Calculated properties

Formula	Space group	Method	Remark	Result
MgHgSe2	I-42d	r2SCAN+rVV10	-	cell volume 438.7 Å³; number of atoms in the cell 16
Li3Sb	Fm-3m	DFT (PBEsol)	-	volume of the unit cell 275.7 Å³; number of atoms in the cell 16
La1 O7 Si2 Y1	C2	DFT (PBE)	-	conventional cell volume 309.0 Å³; number of atoms in the cell 22
A15 Nb3Ge	-	optB88-vdW	-	unit cell volume 137.1 Å³; number of atoms in the cell 8
Br6 Cs2 Sc1 Tl1	R-3	r2SCAN+rVV10	-	cell volume (hexagonal axes) 1116 Å³; number of formula units Z 3; volume per atom 37.20 Å³
Re1 S1 Te1	R3m	PBE+D3(BJ)	-	volume of the unit cell (hexagonal axes, 9 atoms) 173.4 Å³
Br1 Cl5 Cs1 In2 Rb1	Imm2	PBE+D3	-	unit cell volume 679.2 Å³; number of formula units Z 2
Ba1 Bi2 O5 Sr1	Pnma	DFT (PBEsol)	-	unit cell volume 722.3 Å³; number of atoms in the cell 36; volume per atom 20.06 Å³
ZrTa2Nb2N5	R-3m	PET-OMat-S (machine-learned potential)	-	volume of the conventional unit cell (hexagonal axes, Z = 3) 334.9 Å³
isoferroplatinum (FePt3)	-	PET-OMat-S (machine-learned potential)	not the ground state	unit-cell volume (Z = 1) 59.62 Å³
NH4GeI3	R3m	rev-vdW-DF2	-	unit cell volume (hexagonal axes) 627.2 Å³; number of formula units Z 3
Ni2 Ta5	I4/mmm	SevenNet-0 (machine-learned potential)	-	conventional cell volume (14 atoms) 225.7 Å³
Ag1 In1 Mg1 Se3	Cm	r2SCAN+rVV10	-	volume of the unit cell 325.2 Å³; number of atoms in the cell 12
Co1 Hf2 Ni1	P21/m	MACE-MPA-0 (machine-learned potential)	-	unit-cell volume (8 atoms) 129.2 Å³; volume per atom 16.15 Å³
Cu1 Ge1 Si1 Ti1	P4/nmm	HSEsol	-	conventional cell volume (8 atoms) 111.1 Å³; volume per atom 13.89 Å³
As1 Pb4	I4/mmm	PBE+rVV10L	-	unit-cell volume (10 atoms) 289.6 Å³; volume per atom 28.96 Å³